Calculated properties

At the r2SCAN+rVV10 level, the ErSb(100)/Au(100) interface shows a work of separation of 1.83 J/m², a shortest distance across of 2.65 Å and a contact potential of -1.01 eV.

At the r2SCAN+rVV10 level, CsGdMgS3 (Cmcm) shows a Neel temperature of 4.3 K, a mean field temperature of 11 K, a Curie Weiss temperature of -11 K, a magnon bandwidth of 0.79 meV and a fastest magnon speed of 0.40 km/s.

According to DFT-r2SCAN, tetragonal ZnPtYGe$_{2}$ (I$\bar{4}$m2) has a formation energy of -0.7 eV/atom.

At the DFT-r2SCAN level, monoclinic K$_{2}$S$_{2}$O$_{5}$ (P2$_{1}$/m) shows a lowest optical phonon at the zone centre (negative if imaginary) of 55.34 cm⁻¹.

At the DFT-PBEsol level, tetragonal Zn$_{4}$Ag$_{3}$Cu (P4/mmm) shows a density of states within about 0.2 eV of the Fermi level of 0.230 states/eV per atom.

At the DFT-r2SCAN level, monoclinic RhZnCa$_{2}$O$_{6}$ (C2/m) shows a bulk over shear modulus of 3.05, a longitudinal sound speed of 6.56 km/s, a transverse sound speed of 3.13 km/s, a mean sound speed of 3.52 km/s, a Debye temperature of 465 K and a minimum lattice thermal conductivity of 1.4 W/(m K).

According to r2SCAN shifted to the HSE06 gap, Rb2RhNp3O12 (P-1) has a calculated onset above band gap of 0.11 eV, an onset of direct absorption at 10 per μm of 2.78 eV, a direct absorption at 589 nm of 0.45 per μm and an efficiency of an ideal solar cell 0.5 μm thick by direct absorption of 22.8 %.

At the DFT-r2SCAN level, orthorhombic Al$_{3}$Pt$_{5}$ (Pbam) shows a vibrational free energy (50 K) of 31 meV/atom, a vibrational free energy (100 K) of 26 meV/atom, a vibrational free energy (200 K) of 5 meV/atom, a vibrational free energy (298 K) of -26 meV/atom, a vibrational free energy (600 K) of -166 meV/atom and a vibrational free energy (1000 K) of -410 meV/atom.

At the MS-PBEl level, tetragonal PtRh$_{5}$Fe$_{2}$ (I4/mmm) (remark: doubtful: it includes the strain energy of another functional's geometry) shows a formation energy of -0.1 eV/atom.

According to DFT-r2SCAN, tetragonal InIrLa$_{2}$C (P4/mmm) has a nearest neighbours (Ir–C) of 1.94 Å, a nearest neighbours (La–C) of 2.75 Å and a nearest neighbours (La–In) of 3.37 Å.

According to DFT-r2SCAN, tetragonal Li$_{6}$NI$_{3}$ (I4/m) has a volume of 22 Å³/atom.

According to DFT-PBEsol, Pb5S2Se3 (I4/mmm) (+3% biaxial strain in the (001) plane) has a volume of 29 Å³/atom.

According to DFT-r2SCAN, tetragonal CoCr$_{4}$V$_{5}$ (P4/mmm) has a shear modulus of 69.2 GPa, a Young's modulus of 180 GPa, a Poisson ratio of 0.30, a density of 6.94 g/cm³, a hydrostatic bulk modulus of 152 GPa and a universal anisotropy index of 0.71.

According to PET-OMat-S (machine-learned potential), hexagonal InHf$_{2}$N (P6$_{3}$/mmc) has a formation energy of -1.1 eV/atom.

According to r2SCAN+U, monoclinic Cr$_{3}$AlCa$_{6}$Si$_{6}$O$_{24}$ (C2/c) has a magnetisation of 0.082 T.

According to DFT-r2SCAN, tetragonal InBa$_{2}$O$_{3}$Cl (P4/nmm) (temperature: 300) has a lattice thermal conductivity in its best direction at 300 K by the Boltzmann equation in r2SCAN of 2.75 W/(m K), a mean lattice thermal conductivity with one isotope of each element at 300 K by the Boltzmann equation in r2SCAN of 2.15 W/(m K), a share of the heat-carrying phonons' scattering that is by four-phonon collisions at 300 K by the Boltzmann equation in r2SCAN of 15.4 %, a free path beyond which half of the heat is carried at 300 K by the Boltzmann equation in r2SCAN of 18.8 nm, a lattice thermal conductivity along a at 300 K by the Boltzmann equation in r2SCAN of 2.75 W/(m K) and a lattice thermal conductivity along b at 300 K by the Boltzmann equation in r2SCAN of 2.75 W/(m K).

According to DFT-r2SCAN, In5GaP2As4 (P4mm) (at 1.5 GPa) has a lattice constant a of 3.927 Å, a lattice constant c of 16.58 Å, a density of 6.531 g/cm³, a mean distance to the nearest neighbour of 2.690 Å, a shortest distance from P to its first shell of neighbours of 2.659 Å and a longest distance from P to its first shell of neighbours of 2.777 Å.

At the HSE06+D3(BJ) level, orthorhombic NaSbS$_{3}$ (Cmc2$_{1}$) (remark: doubtful) shows a calculated band gap of 0.5 eV.

According to DFT-r2SCAN, tetragonal MoV$_{5}$Sb$_{2}$ (P$\bar{4}$m2) has a formation energy of -0.2 eV/atom.

According to DFT-r2SCAN, Ca2AuZn3Ge4 (P-4m2) has a nearest neighbours (Zn–Ge) of 2.41 Å, a nearest neighbours (Au–Ge) of 2.60 Å and a nearest neighbours (Ca–Ge) of 3.21 Å.

At the DFT-r2SCAN level, TiTa2B4 (Immm) shows a states at the Fermi level of 0.18 per eV per atom.

At the DFT-r2SCAN level, rhombohedral TiZr$_{3}$Sc$_{3}$N$_{8}$ (R$\bar{3}$m) shows a field gradient Vzz (Sc) of -0.87 ×10²¹ V/m², a field gradient's asymmetry (Sc) of 0.47, a quadrupole coupling size (Sc) of 4.62 MHz, a highest NQR line (Sc) of 0.967 MHz, a field gradient Vzz (Zr) of -3.46 ×10²¹ V/m² and a field gradient's asymmetry (Zr) of 0.16.

At the DFT-r2SCAN level, a (100)-oriented surface of Cu3Au-type Pb$_{3}$Na (outermost layer NaPb, subsurface 2 Pb) shows a work function of 3.1 eV.

According to DFT-r2SCAN, rhombohedral CuLaF$_{6}$ (R$\bar{3}$m) has an electron mass (in the ab plane) of 20 m_e and an electron mass (along c) of 45 m_e.